DFT results

DFT-r2SCAN run on orthorhombic Ti13Ge3 (Pmm2) finished: energy above hull = 74 meV/atom, cohesive energy = 4.84 eV/atom, states at Fermi level = 0.80 per eV per atom, unenhanced Sommerfeld coefficient = 30.2 mJ/(mol K²), density = 5.32 g/cm³
DFT-r2SCAN run on monoclinic Fe2La2Si2B (C2/m) finished: energy above hull = 101 meV/atom, cohesive energy = 5.14 eV/atom, states at Fermi level = 0.37 per eV per atom, unenhanced Sommerfeld coefficient = 6.09 mJ/(mol K²), density = 5.82 g/cm³
DFT-r2SCAN run on Sc2AlN (P63/mmc) finished: energy above hull = 118 meV/atom, cohesive energy = 5.35 eV/atom, states at Fermi level = 0.54 per eV per atom, unenhanced Sommerfeld coefficient = 5.08 mJ/(mol K²), density = 3.37 g/cm³
DFT-r2SCAN run on hexagonal Al12Cu7Ba2 (P-6) finished: energy above hull = 89 meV/atom, cohesive energy = 3.74 eV/atom, states at Fermi level = 0.33 per eV per atom, unenhanced Sommerfeld coefficient = 16.2 mJ/(mol K²), density = 4.81 g/cm³
DFT-r2SCAN run on tetragonal Co3MnY2Ge4 (P-4m2) finished: energy above hull = 58 meV/atom, cohesive energy = 4.62 eV/atom, states at Fermi level = 0.53 per eV per atom, unenhanced Sommerfeld coefficient = 12.5 mJ/(mol K²), density = 7.12 g/cm³
DFT-r2SCAN run on ZrPd4Zn2In (P4/mmm) finished: energy above hull = 75 meV/atom, cohesive energy = 4.03 eV/atom, states at Fermi level = 0.42 per eV per atom, unenhanced Sommerfeld coefficient = 7.84 mJ/(mol K²), density = 9.88 g/cm³
DFT-r2SCAN run on tetragonal RuY5 (P4/mmm) finished: energy above hull = 101 meV/atom, cohesive energy = 4.58 eV/atom, states at Fermi level = 0.78 per eV per atom, unenhanced Sommerfeld coefficient = 11.10 mJ/(mol K²), density = 5.21 g/cm³
DFT-r2SCAN run on monoclinic AgNiCa4 (C2/c) finished: energy above hull = 61 meV/atom, cohesive energy = 2.74 eV/atom, states at Fermi level = 0.57 per eV per atom, unenhanced Sommerfeld coefficient = 7.98 mJ/(mol K²), density = 3.08 g/cm³
DFT-r2SCAN run on tetragonal MnCrAs (P4/nmm) finished: energy above hull = 33 meV/atom, cohesive energy = 3.49 eV/atom, states at Fermi level = 0.16 per eV per atom, unenhanced Sommerfeld coefficient = 1.11 mJ/(mol K²), density = 6.25 g/cm³
DFT-r2SCAN run on YCo2Al3 (Cmcm) finished: energy above hull = 82 meV/atom, cohesive energy = 4.49 eV/atom, states at Fermi level = 0.60 per eV per atom, unenhanced Sommerfeld coefficient = 8.46 mJ/(mol K²), density = 5.05 g/cm³
DFT-r2SCAN run on Pd4GaSi (Pnma) finished: energy above hull = 0.0 meV/atom, cohesive energy = 4.65 eV/atom, states at Fermi level = 0.31 per eV per atom, unenhanced Sommerfeld coefficient = 4.32 mJ/(mol K²), density = 9.94 g/cm³
DFT-r2SCAN run on monoclinic Ni5CoTi6 (C2/m) finished: energy above hull = 43 meV/atom, cohesive energy = 5.03 eV/atom, states at Fermi level = 0.75 per eV per atom, unenhanced Sommerfeld coefficient = 21.2 mJ/(mol K²), density = 6.62 g/cm³
r2SCAN+U run on Cr2ZrTaO8 (Cmmm) finished: energy above hull = 71 meV/atom, states at Fermi level = 0.26 per eV per atom, unenhanced Sommerfeld coefficient = 7.2 mJ/(mol K²), density = 6.33 g/cm³, formation energy with spin-orbit coupling = -2.845 eV/atom
DFT-r2SCAN run on orthorhombic Pt5RuNi6 (Immm) finished: energy above hull = 43 meV/atom, cohesive energy = 5.29 eV/atom, states at Fermi level = 1.10 per eV per atom, unenhanced Sommerfeld coefficient = 31.2 mJ/(mol K²), density = 15.17 g/cm³, formation energy with spin-orbit coupling = -0.065 eV/atom
DFT-r2SCAN run on Y2Co15Al2 (R-3m) finished: energy above hull = 44 meV/atom, cohesive energy = 4.68 eV/atom, states at Fermi level = 0.67 per eV per atom, unenhanced Sommerfeld coefficient = 30.0 mJ/(mol K²), density = 7.58 g/cm³
DFT-r2SCAN run on tetragonal Ti2Si (I4/mcm) finished: energy above hull = 0.0 meV/atom, cohesive energy = 5.39 eV/atom, states at Fermi level = 0.43 per eV per atom, unenhanced Sommerfeld coefficient = 3.03 mJ/(mol K²), density = 4.44 g/cm³
DFT-r2SCAN run on monoclinic Mg7Pr4Ge6 (C2/m) finished: energy above hull = 0.0 meV/atom, states at Fermi level = 0.42 per eV per atom, unenhanced Sommerfeld coefficient = 16.8 mJ/(mol K²), density = 4.92 g/cm³
DFT-r2SCAN run on LaSc2MgCu4 (R-3m) finished: energy above hull = 86 meV/atom, cohesive energy = 3.80 eV/atom, states at Fermi level = 0.65 per eV per atom, unenhanced Sommerfeld coefficient = 12.16 mJ/(mol K²), density = 5.52 g/cm³
DFT-r2SCAN run on orthorhombic ZnCuMg (Imma) finished: energy above hull = 0.0 meV/atom, cohesive energy = 2.57 eV/atom, states at Fermi level = 0.23 per eV per atom, unenhanced Sommerfeld coefficient = 1.65 mJ/(mol K²), density = 5.71 g/cm³
DFT-r2SCAN run on orthorhombic AlGa2Pt2NiZr3 (Amm2) finished: energy above hull = 9 meV/atom, cohesive energy = 5.67 eV/atom, states at Fermi level = 0.22 per eV per atom, unenhanced Sommerfeld coefficient = 4.68 mJ/(mol K²), density = 9.65 g/cm³, formation energy with spin-orbit coupling = -0.962 eV/atom
DFT-r2SCAN run on rhombohedral Ta3ZnMg4N8 (R-3m) finished: energy above hull = 76 meV/atom, cohesive energy = 5.55 eV/atom, states at Fermi level = 0.16 per eV per atom, unenhanced Sommerfeld coefficient = 6.2 mJ/(mol K²), density = 8.18 g/cm³, formation energy with spin-orbit coupling = -1.137 eV/atom
r2SCAN+U+rVV10 run on hexagonal V3K5Cl12 (P-62m) finished: energy above hull = 15 meV/atom, states at Fermi level = 0.36 per eV per atom, unenhanced Sommerfeld coefficient = 17.2 mJ/(mol K²), density = 2.53 g/cm³
DFT-r2SCAN run on TiPt2Ga2 (Pmmn) finished: energy above hull = 39 meV/atom, cohesive energy = 5.13 eV/atom, states at Fermi level = 0.47 per eV per atom, unenhanced Sommerfeld coefficient = 5.60 mJ/(mol K²), density = 11.48 g/cm³, formation energy with spin-orbit coupling = -0.776 eV/atom
DFT-r2SCAN run on tetragonal AuCu2Pt (P4/mmm) finished: energy above hull = 0.0 meV/atom, cohesive energy = 4.36 eV/atom, states at Fermi level = 0.32 per eV per atom, unenhanced Sommerfeld coefficient = 2.96 mJ/(mol K²), density = 15.44 g/cm³, formation energy with spin-orbit coupling = -0.130 eV/atom